Computed values

We ran r2SCAN meta-GGA on ordered Mg₄In₂.₅Ga₀.₅ in I4̄ and found that its unscreened free-electron (Drude) plasma energy is 4.59 eV, its lowest unscreened intraband plasma energy over electric-field directions is 4.42 eV, its lowest volume plasmon energy E_p is 11.47 eV, its quasi-static Q_LSPR (−ε_1/ε_2) at 633 nm is 1.5, its solar absorptance of an opaque sample is 16 % and its visible light transmission (VLT) through a 10 nm film is 17 %.
We ran r2SCAN+rVV10 on C₁₆H₁₂Cl₂O₂ in P1̄ and found that its mean Bader charge on carbon atoms is 0.12 e, its mean Bader charge on hydrogen atoms is 0.08 e, its mean Bader charge on oxygen atoms is -1.16 e and its mean Bader charge on chlorine atoms is -0.23 e.
We ran r2SCAN with HSE06 band edges on Al on Mg's site in MgHgS2 in P3m1 (in the growth that favours it most) and found that its defect formation energy E^f for a mid-gap Fermi level is -0.15 eV.
When a sulfur-on-indium antisite defect (S_In) in InPS₄ in I4̄ is calculated with r2SCAN with HSE06 band edges, the (3+/2+) thermodynamic transition level above the valence band edge is 0.00 eV, the (3+/2+) thermodynamic transition level below the conduction band edge is 3.50 eV, the (2+/1+) thermodynamic transition level above the valence band edge is 0.26 eV, the (2+/1+) thermodynamic transition level below the conduction band edge is 3.24 eV, the (0/1-) thermodynamic transition level above the valence band edge is 1.36 eV and the (0/1-) thermodynamic transition level below the conduction band edge is 2.14 eV.
We ran r2SCAN meta-GGA on AlAs₂KO₇ in P1̄ (calculated at 600 K) and found that its median free path of the heat carriers is 1.1 nm, its median phonon group velocity (heat-carrying modes) is 2.1 km/s and its median lifetime of heat-carrying phonons is 0.67 ps.
When Rh₆TiZr₅ in C2/m is calculated with r2SCAN meta-GGA, the ε″ (interband, 3 eV) is 16 and the ε″ (interband, 5 eV) is 13.
We ran r2SCAN+U on Ba₂GdO₆Pu in Fm3̄m and found that its nearest-neighbour Pu–O distance is 2.13 Å, its nearest-neighbour Gd–O distance is 2.25 Å and its nearest-neighbour Ba–O distance is 3.10 Å.
We ran DFT (PBEsol) on Ag₉NTe₃ in Pm3̄m and found that its electronic density of states near the Fermi level (within about 0.4 eV) is 0.264 states/eV per atom, its shear modulus (VRH average) is 10.01 GPa, its Young's modulus (Voigt–Reuss–Hill average) is 28.82 GPa, its single-crystal elastic constant C11 is 86.08 GPa, its single-crystal elastic constant C12 is 76.80 GPa and its single-crystal elastic constant C44 is 16.65 GPa.